Computed values

compound; space group; method; unit cell volume [Å³]; number of atoms in the cell
TcP₃; Pnma, no. 62; DFT-r2SCAN; 246.6; 16